HgP2 (space group Pna21) | r²SCAN | electron density of states mass 0.97 m_e | effective density of conduction states at 300 K 2.4e+19 per cm³ | distance to the next conduction band 0.00 eV | hole mass 0.49 m_e | hole density of states mass 1.1 m_e | effective density of valence states at 300 K 3e+19 per cm³
CuCrHfS4 (space group Imma), at 600 K | r²SCAN | lattice thermal conductivity (a) 3.4 W/(m K) | lattice thermal conductivity (b) 3.6 W/(m K) | lattice thermal conductivity (c) 2.8 W/(m K)
CsKH6TeO10S (space group P21/c) | r2SCAN shifted to the HSE06 gap | refractive index at long wavelengths 1.57 | electronic permittivity 2.47 | refractive index at 589 nm 1.58 | birefringence at long wavelengths 0.011 | birefringence at 589 nm 0.011 | Abbe number 68
YRuB2 (yttrium ruthenium boride) (space group Pnma), compare: mixture | BEEF-vdW against the same mixture relaxed again | energy in BEEF-vdW above the mixture of its competing phases -17 meV per atom
Bi2Pt3Te4 (space group P-3m1) | r2SCAN+D4 | exfoliation energy 40.2 meV/Å² | exfoliation energy without the dispersion term 20.4 meV/Å²
SrMgNiPdSi2 (space group P2/m), 1 + 1 superlattice | r²SCAN | energy of formation -0.60 eV per atom
Cu3PS2Se2 (space group Pmn21), bromine substituting for selenium (Br_Se) (site 1 of 2), 1 in 8 | HSE (remark: doubtful: it includes the strain energy of another functional's geometry) | substitution energy 0.89 eV
B7N6Sb (space group R3m) | PET-OMat-S (machine-learned potential) (remark: doubtful: the cell is unstable against strain in DFT) | bulk modulus 251 GPa
AgSnVO5 (silver tin vanadium oxide) (space group C2/c) | r2SCAN + spin-orbit coupling (remark: The undoped crystal's own electrons and holes change the coefficient by 10 μV/K or more up to 10¹⁸ per cm³ at 900 K, and the second set's often at heavier doping and lower temperature too. Those values hang on the gap, and on giving electrons and holes the same relaxation time. r2SCAN usually makes a gap too narrow. HSE06 gives these bands a gap of 2.76 eV; The holes are so heavy that they may hop rather than move in bands, which the calculation assumes) | undoped Seebeck coefficient with scattering by density of states (900 K) -889 μV/K
amorphous Sb15Se74.8S10.2 | a learned potential (remark: the network and its density may be an artifact of the potential) | density 4.365 g/cm³ | number density 32.614 atoms/nm³
ErPtGa intermetallic (space group Pnma) | r²SCAN | elastic constant (C44) 60.6 GPa | elastic constant (C55) 16.9 GPa | elastic constant (C66) 29.8 GPa
monoclinic Ga2S3 (space group Cc), +1.2% biaxial strain in the (001) plane | HSE | calculated band gap 2.94 eV [experiment: unstrained Ga2S3 (Cc): band gap 3.2 eV]